Ba2LaZrO6 in C2/m, No. 12 was studied in DFT (r2SCAN), where its G equals 41.4 GPa, its elastic modulus equals 110 GPa, its transverse contraction ratio equals 0.33, its theoretical density equals 5.93 g/cm³, its B equals 103 GPa and its universal anisotropy index A^U equals 0.34.

the HfO2–crystalline Ni3Mo interface, with 2 interfacial O atoms per nm² was studied in r2SCAN with HSE06 band edges (remark: a learned potential made the glass; doubtful), where its hole injection barrier equals 3.357 eV.

SrLaPt2 in Amm2, No. 38 was studied in DFT (r2SCAN), where its V/N equals 25.7 Å^3/atom.

Within DFT (r2SCAN), a random alloy of LaRhCoGe2 in I4/mmm is found to have a formation enthalpy of -0.75 eV/atom.

Ca3Al2Ge2 in Immm was studied in DFT (r2SCAN), where its unscreened plasma frequency equals 2.61 eV, its square root of the mean-square Fermi velocity equals 5.18 ×10⁵ m/s, its interconnect figure of merit ρλ equals 38.2 ×10⁻¹⁶ Ω m², its minimum plasma frequency equals 0.93 eV, its ħω_p (max) equals 3.16 eV and its figure of merit ρλ along the optimal transport axis equals 23.1 ×10⁻¹⁶ Ω m².

Within r2SCAN+U, a neutral vacant oxygen site (Va_O) in monazite LaCrO4 (4e (0.34, 0.61, 0.01), O-rich environment) is found to have a defect formation energy of 2.61 eV.

a HfSe2/PbI2 van der Waals heterostructure was studied in r2SCAN+rVV10, where its adhesion energy equals 10.47 meV Å⁻², its interlayer spacing equals 3.606 Å and its interfacial dipole equals 0.067 eV.

Within DFT (r2SCAN), the (0 0 1) face of LaMnGe in P4/nmm, No. 129 is found to have a specific surface energy of 0.69 J/m^2.

C13H16N2O3Pd in P-1, No. 2 was studied in r2SCAN+rVV10, where its C 2p PDOS per atom integrated over occupied states equals 2.7, its C 2p-band center vs. VBM (occupied states) equals -5.29 eV, its O 2p PDOS per atom integrated over occupied states equals 4.7 and its O 2p-band center vs. VBM (occupied states) equals -4.10 eV.

Within DFT (PBEsol), CdCoSnSe4 in I-4, No. 82 (remark: not the ground state) is found to have a bulk elastic modulus of 31 GPa.

Within sX-LDA, W3S2Se4 in P3m1, No. 156 (+1.5% [11-20] uniaxial strain) is found to have a computed band gap of 0.90 eV.

Within rVV10, Cs2HgCl4 in Pnma, No. 62 (remark: from a calculation that gave no moduli) is found to have a second-order elastic constant C11 of 38.3 GPa, a second-order elastic constant C12 of 10.7 GPa, a second-order elastic constant C13 of 8.4 GPa, a second-order elastic constant C33 of 16.1 GPa, a second-order elastic constant C44 of 0.1 GPa and a second-order elastic constant C66 of 0.4 GPa.

Within DFT (r2SCAN), Ru2Si on top of InAlAs2 (110) is found to have an interface energy of 1.13 J/m^2.

Within r2SCAN+rVV10 with HSE06 band edges, niobium at the titanium position (Nb_Ti) in RbTi2Br9 in P2/c, No. 13 (at the chemical potentials of the host's decomposition phases) is found to have a formation energy (EF = Eg/2) of 0.19 eV.

Within r2SCAN with spin–orbit coupling, electrons in Y2BeO4 in Pnma is found to have a highest power factor normalised by the relaxation time at 300 K of 3.1 ×10¹⁰ W/(m K² s), a highest power factor normalised by the relaxation time at 600 K of 8.3 ×10¹⁰ W/(m K² s) and a highest power factor normalised by the relaxation time at 900 K of 14 ×10¹⁰ W/(m K² s).

Selenium at the arsenic position (Se_As) in CaCuAs in P63/mmc, No. 194 (growth conditions most conducive to defect formation) was studied in r2SCAN with HSE06 band edges, where its formation energy in the +1 charge state with the Fermi level at the valence band maximum equals 1.66 eV and its formation energy in the 0 charge state with the Fermi level at the valence band maximum equals 2.16 eV.